Calculated properties

orthorhombic germanium(II) selenide by revPBE+D3 (remark: D3 may have made this false) -> electronic permittivity 16.2
BaSeF6 in R-3m, rhombohedral by DFT-HSE06 -> electronic permittivity 2.65, refractive index 1.63, birefringence 0.054, reflectance below the gap 0.057, electronic polarisability 10.1 Å³ per formula unit